We ran r2SCAN on Ca2Ni3CuGa4 (P-4m2) and found that its Cu quadrupolar coupling magnitude is 24.5 MHz and its highest Cu NQR frequency is 12.2 MHz. We ran r2SCAN on ScTaB4 (Immm) and found that its Ta quadrupolar coupling magnitude is 736 MHz, its highest Ta NQR frequency is 156 MHz, its Vzz at the B nucleus is 0.30 ×10²¹ V/m², its boron electric field gradient (EFG) asymmetry parameter is 0.73, its B quadrupolar coupling magnitude is 0.290 MHz and its highest B NQR frequency is 0.157 MHz. We ran r2SCAN on Na₂MnNp₂S₆ (C2/m, No. 12) and found that its Mn quadrupolar coupling magnitude is 25.8 MHz and its highest Mn NQR frequency is 7.49 MHz. We ran r2SCAN on CaCuZn6 (P4/mmm) and found that its Cu quadrupolar coupling magnitude is 8.53 MHz and its highest Cu NQR frequency is 4.26 MHz. When Sc4RuRh3 (I4/mmm) is calculated with r2SCAN, the Ru quadrupolar coupling magnitude is 4.62 MHz and the highest Ru NQR frequency is 1.39 MHz. We ran r2SCAN on La₂Ga₃Ge (P6̄m2, No. 187) and found that its Ge quadrupolar coupling magnitude is 35.3 MHz and its highest Ge NQR frequency is 5.89 MHz. When Sc2MgGeC (P4/mmm) is calculated with r2SCAN, the Mg quadrupolar coupling magnitude is 24.4 MHz, the highest Mg NQR frequency is 7.33 MHz, the Vzz at the Ge nucleus is -0.91 ×10²¹ V/m², the germanium electric field gradient (EFG) asymmetry parameter is 0.00, the Ge quadrupolar coupling magnitude is 4.32 MHz and the highest Ge NQR frequency is 0.720 MHz. When BaGeTeO₆ (P3̄1c, No. 163) is calculated with r2SCAN, the Ge quadrupolar coupling magnitude is 3.98 MHz, the highest Ge NQR frequency is 0.663 MHz, the Vzz at the Te nucleus is 2.40 ×10²¹ V/m², the tellurium electric field gradient (EFG) asymmetry parameter is 0.00, the Vzz at the O nucleus is 10.1 ×10²¹ V/m² and the oxygen electric field gradient (EFG) asymmetry parameter is 0.79. We ran r2SCAN on ZrTiCS (P-3m1) and found that its Ti quadrupolar coupling magnitude is 3.93 MHz, its highest Ti NQR frequency is 0.843 MHz, its Vzz at the S nucleus is 2.47 ×10²¹ V/m², its sulfur electric field gradient (EFG) asymmetry parameter is 0.00, its S quadrupolar coupling magnitude is 4.14 MHz and its highest S NQR frequency is 2.07 MHz. We ran r2SCAN on ScHfZr₂O (P4/mmm, No. 123) and found that its Hf quadrupolar coupling magnitude is 229 MHz, its highest Hf NQR frequency is 49.1 MHz, its Vzz at the Zr nucleus is 2.41 ×10²¹ V/m², its zirconium electric field gradient (EFG) asymmetry parameter is 0.01, its Zr quadrupolar coupling magnitude is 10.3 MHz and its highest Zr NQR frequency is 3.08 MHz. We ran r2SCAN on MgPd14Bi (P4/mmm) and found that its Bi quadrupolar coupling magnitude is 57.5 MHz and its highest Bi NQR frequency is 9.58 MHz. We ran r2SCAN on Ca₂PdGa₇ (P4̄m2, No. 115) and found that its Pd quadrupolar coupling magnitude is 37.8 MHz and its highest Pd NQR frequency is 11.3 MHz.